We ran r²SCAN on Zn<sub>5</sub>CuSr<sub>6</sub> (#65) and found that its shear modulus is 17.7 GPa, its Young's modulus is 44.0 GPa, its ν is 0.25, its density is 4.40 g/cm3, its incompressibility K is 28.8 GPa and its universal anisotropy index A^U is 0.07.
When sarcopside-type Co<sub>3</sub>P<sub>2</sub>O<sub>8</sub> is calculated with HSE06, the high-frequency dielectric constant is 3.08, the index of refraction is 1.75, the birefringence is 0.086, the normal-incidence reflectivity from ε<sub>∞</sub> is 0.075 and the electronic dipole polarizability is 14.2 Å³ per formula unit.
We ran MACE-MPA-0 (machine-learned potential) on In<sub>5</sub>Ru<sub>4</sub>Fe (#123) and found that its volume per atom is 17.0 A^3/atom.
We ran r²SCAN with HSE06 band edges on N on S's site in CaGa2S4 (Fddd) (site 32h at 0.0 0.34 0.5) and found that its zero-phonon transition energy for electron capture by the q = 0 defect is 3.04 eV, its reorganization energy for electron capture by the q = 0 defect is 1.02 eV, its mean phonon energy ħω for electron capture at q = 0 is 26 meV, its S (Huang–Rhys, lower bound) for e⁻ capture at q = 0 is 39.5, its classical barrier for nonradiative electron capture in the 0 charge state is 0.99 eV and its peak emission energy E<sub>em</sub> for electron capture at charge 0 (if radiative) is 2.01 eV.
When Cd<sub>4</sub>Au<sub>2</sub>Ag (#166) is calculated with r²SCAN, the avg. Bader charge (Ag) is -0.07 e, the avg. Bader charge (Au) is -0.79 e and the avg. Bader charge (Cd) is 0.41 e.
When amorphous Si56Y36Al8 oxide is calculated with r²SCAN (remark: a learned potential made the glass), the zero-frequency dielectric constant is 8.974.
When Pb<sub>2</sub>UTeO<sub>8</sub>(001) surface (#14) (7.9 Å film) is calculated with r²SCAN, the computed minimum direct energy gap is 2.062 eV.
When positive charge carriers (holes) in ZnF<sub>2</sub> (#60) is calculated with r²SCAN with spin–orbit coupling, the highest power factor normalised by the relaxation time at room temperature is 41 ×10¹⁰ W/(m K² s), the highest power factor normalised by the relaxation time at 600 K is 52 ×10¹⁰ W/(m K² s) and the highest power factor normalised by the relaxation time at 900 K is 54 ×10¹⁰ W/(m K² s).
When Sn<sub>4</sub>GaMg<sub>3</sub> (#47) is calculated with SevenNet-l3i5 (machine-learned potential), the volume per atom is 24.3 A^3/atom.
When Cu<sub>5</sub>PdSi<sub>2</sub> (#71) is calculated with r²SCAN, the V<sub>zz</sub> at the Pd nucleus is 7.22 ×10²¹ V/m², the η<sub>Q</sub>(Pd) is 0.90, the magnitude of the Pd quadrupole coupling constant is 115 MHz, the highest NQR transition frequency for Pd is 31.0 MHz, the V<sub>zz</sub> at the Si nucleus is 3.78 ×10²¹ V/m² and the η<sub>Q</sub>(Si) is 0.02.
When Ru<sub>4</sub>InSr<sub>10</sub>O<sub>20</sub> (#87) is calculated with r²SCAN, the volume per atom is 14.1 A^3/atom.
We ran r²SCAN+rVV10 on CuLa<sub>2</sub>CsSeS<sub>3</sub> (#63) and found that its conduction-band effective mass is 0.85 m_e.
We ran r²SCAN on Sc4AsTe2S (P2/m) and found that its absorptive part of the interband relative permittivity at 0.5 eV is 42, its absorptive part of the interband relative permittivity at 0.75 eV is 12, its absorptive part of the interband relative permittivity at 1 eV is 5.7, its absorptive part of the interband relative permittivity at 1.25 eV is 6.1, its absorptive part of the interband relative permittivity at 1.5 eV is 11 and its absorptive part of the interband relative permittivity at 2 eV is 9.4.
We ran r²SCAN+rVV10 on Ca<sub>4</sub>S<sub>3</sub>(211) surface (#220) and found that its surface energy is 0.37 J/m2.
We ran r²SCAN+U and HSE06 on Fe(BF4)F (C2/c) (remark: has imaginary modes) and found that its high-frequency dielectric constant is 1.89, its ionic dielectric constant is 2.26, its index of refraction is 1.38, its birefringence is 0.038, its normal-incidence reflectivity from ε<sub>∞</sub> is 0.025 and its electronic dipole polarizability is 5.02 Å³ per formula unit.
When Ag<sub>8</sub>BaS<sub>5</sub> (#11) is calculated with r²SCAN, the average volume of silver atoms by Bader partitioning is 18.7 Å³, the average volume of barium atoms by Bader partitioning is 26.4 Å³ and the average volume of sulfur atoms by Bader partitioning is 23.4 Å³.